First-principles data

Compound	Space group	Case	Functional	Remark	Result
Sr<sub>2</sub>Pd<sub>2</sub>Al	Fdd2	-	DFT (r2SCAN)	-	vibrational free energy (50 K) 22 meV/atom; vibrational free energy (100 K) 16 meV/atom; vibrational free energy (200 K) -11 meV/atom; vibrational free energy (298 K) -48 meV/atom; vibrational free energy (600 K) -208 meV/atom; vibrational free energy (1000 K) -479 meV/atom
amorphous SiO<sub>2</sub>–ZrO<sub>2</sub> (87 mol% SiO<sub>2</sub>, 13 mol% ZrO<sub>2</sub>)	-	-	r²SCAN+rVV10	a learned potential made the glass; the cells have voids; this method failed its lab check; its conductivities tend to be low	Allen-Feldman thermal conductivity at 300 K 0.834 W/(m K); thermal diffusivity at 300 K 0.494 mm²/s
TmMg3Au2	Pmc21	-	DFT (r2SCAN)	-	volume 20.8 Å³/atom
Au<sub>2</sub>GeS<sub>3</sub>	Cmc2<sub>1</sub>	-	r²SCAN+rVV10	-	electrons per atom (filled shells, Au 5d) 9.6; band centre from the valence band top (filled shells, Au 5d) -3.44 eV; electrons per atom (filled shells, Ge 4s) 1.2; band centre from the valence band top (filled shells, Ge 4s) -11.03 eV; electrons per atom (filled shells, Ge 4p) 2.2; electrons per atom (filled shells, S 3p) 4.5
MoS<sub>2</sub>/ZrNBr heterobilayer	-	-	r²SCAN+rVV10	-	binding energy 15.43 meV/Å²; spacing 3.44 Å; interface dipole 0.082 eV
NaLiCa2SbP	Pm	-	HSEsol	-	shear modulus (Hill average) 12.26 GPa; Young's modulus (Hill average) 33.03 GPa; highest zone-centre vibration of the computed cell 346.3 cm⁻¹; Poisson's ratio (Hill average) 0.347; longitudinal speed of sound in a polycrystal 4.422 km/s; transverse speed of sound in a polycrystal 2.140 km/s
CaSc<sub>2</sub>TiO<sub>6</sub>	R3	Va<sub>Sc</sub> center, site 3a at 0 0 0.72	r²SCAN with HSE06 band edges	further charges may be stable	transition level above valence band (+3/+2) 0.46 eV; transition level below conduction band (+3/+2) 4.75 eV; transition level above valence band (+2/+1) 0.95 eV; transition level below conduction band (+2/+1) 4.26 eV; transition level above valence band (+1/0) 1.14 eV; transition level below conduction band (+1/0) 4.06 eV
Hf<sub>2</sub>InB<sub>2</sub>	P-6m2	-	DFT (r2SCAN)	-	theoretical band gap 0.00 eV
Hf(0001) (P6<sub>3</sub>/mmc) on top of LaMg<sub>2</sub>(111) (Fd-3m)	-	-	r²SCAN+rVV10	-	work of separation 2.55 J/m²; shortest distance across 2.85 Å; contact potential 1.60 eV
Ba<sub>2</sub>ZrTiS<sub>6</sub>	Fm-3m	-	DFT (r2SCAN)	doubtful: the gap is so narrow that the bands may be inverted	mean electron effective mass 0.25 m_e
MgCdO<sub>2</sub>	R3m	Li<sub>Cd</sub> center	r²SCAN with HSE06 band edges	further charges may be stable	zero phonon line (electron capture at charge 0) 1.20 eV; relaxation energy (electron capture at charge 0) 0.87 eV; mean phonon energy (electron capture at charge 0) 49 meV; lower bound on the Huang Rhys factor (electron capture at charge 0) 17.6; classical barrier to nonradiative capture (electron capture at charge 0) 0.03 eV
TlPdSe	C2/m	-	r²SCAN+rVV10	-	resistivity times mean free path along worst axis 274 ×10⁻¹⁶ Ω m²
Nb<sub>5</sub>AlP<sub>2</sub>	I4/mcm	-	DFT (r2SCAN)	-	superconducting gap 0.26 meV; gap spread 33 %; London penetration depth 60 nm; coherence length 250 nm; Sommerfeld coefficient with phonon enhancement 13 mJ/(K² mol of formula units); states of both spins at Fermi level 0.47 per eV per atom
SrIn	Fdd2	(131) surface, ending in half a plane of Sr over In, SrIn (out of SrIn2) and Sr2In and, on the other side, ending in Sr over In (out of SrIn2), In, half a plane of Sr and Sr	DFT (r2SCAN)	-	mean surface energy 0.66 J/m²; mean tensile surface stress averaged over directions 0.2 N/m
KMnF<sub>4</sub>·H<sub>2</sub>O	C2/c	-	r²SCAN+U	-	elastic constant (C44) 5.5 GPa; elastic constant (C55) 18.4 GPa; elastic constant (C66) 15.8 GPa; elastic constant (C15) 17.1 GPa; elastic constant (C25) 1.4 GPa; elastic constant (C35) 9.0 GPa
RbAlC<sub>2</sub>O<sub>6</sub>	R-3	Ge<sub>Al</sub> center, 1 in 4	hybrid DFT (HSE06)	-	theoretical widest gap near the Fermi level 3.296 eV; theoretical gap between filled and empty levels 1.266 eV; net spin moment of the cell 1 μB; largest spin moment on one atom 0.383 μB
PbCo<sub>2</sub>(AsO<sub>4</sub>)<sub>2</sub>	R-3	-	r²SCAN+U	-	distance to the next valence band of its spin 0.00 eV
MgNiSb	Pnma	-	DFT (r2SCAN)	-	theoretical band gap with spin-orbit coupling 0.00 eV
TaSe3	P21/m	-	r²SCAN+rVV10	-	layer thickness between outermost nuclei 6.92 Å; layer spacing in the crystal 8.16 Å; shortest contact between layers 3.56 Å
HgCdSe2	I-42d	(102) surface, ending in HgCdSe2 over HgCdSe2	r²SCAN+rVV10	-	theoretical gap at face 0.16 eV
diphosphorus tetrachloride (P<sub>2</sub>Cl<sub>4</sub>)	P2<sub>1</sub>/c	-	rev-vdW-DF2	-	theoretical band gap 2.07 eV
monolayer MoSe2 on W(100)	-	-	r²SCAN+rVV10 with HSE06 band edges	the sheet didn't stay whole; this method failed a lab check: a barrier's change between two contacts, against spectra	electron barrier 0.819 eV; hole barrier 0.986 eV
antiperovskite Co<sub>3</sub>PdN	-	-	DFT (r2SCAN)	-	electrons per atom (filled shells, Co 3d) 7.6; band centre from the Fermi level (filled shells, Co 3d) -2.74 eV; electrons per atom (filled shells, Pd 4d) 9.4; band centre from the Fermi level (filled shells, Pd 4d) -2.99 eV; electrons per atom (filled shells, N 2p) 4.4; band centre from the Fermi level (filled shells, N 2p) -6.84 eV
NbNiAuAl	P4mm	-	DFT (r2SCAN)	-	shear modulus 58.2 GPa; Young's modulus 158 GPa; Poisson ratio 0.35; density 10.6 g/cm³; hydrostatic bulk modulus 179 GPa; universal anisotropy index 1.7
Li<sub>2</sub>PbCuF<sub>8</sub>	Cmmm	-	DFT (r2SCAN)	-	energy above hull 52 meV/atom; cohesive energy 3.79 eV/atom; density 5.13 g/cm³; formation energy with spin-orbit coupling -2.359 eV/atom
Sc<sub>2</sub>NiSi<sub>3</sub>	Pmmn	-	DFT (r2SCAN)	-	volume 15.8 Å³/atom
RbKCu<sub>2</sub>O<sub>2</sub>	Amm2	-	r²SCAN+D4	-	energy of mixing from KCuO and RbCuO in the Cmcm structure 6.720 meV/atom
NiPtCrO<sub>6</sub>	P-31c	-	r²SCAN+U	-	states at the Fermi level 0.33 per eV per atom
NiPd<sub>7</sub>B<sub>4</sub>	Cm	-2.4% uniaxial strain along [001]	SOGGA	-	density of states within about 0.4 eV of the Fermi level 0.294 states/eV per atom
Li<sub>3</sub>Sc<sub>5</sub>Se<sub>8</sub>	R-3m	-	r²SCAN with the coupling to phonons	-	Sommerfeld coefficient γ in r2SCAN, with any correction for spin-orbit coupling 13.31 mJ/(mol K²)
FeB-type zirconium monosilicide	-	at 300 K	DFT (r2SCAN)	-	frequency below which heat is carried (50%) 95 cm-1; frequency below which heat is carried (90%) 148 cm-1
Ag<sub>2</sub>Mg<sub>2</sub>F<sub>7</sub>	Fd-3m	-	DFT (r2SCAN)	-	shear modulus 32.0 GPa; Young's modulus 86.6 GPa; Poisson ratio 0.35; density 4.88 g/cm³; hydrostatic bulk modulus 97.0 GPa; universal anisotropy index 0.00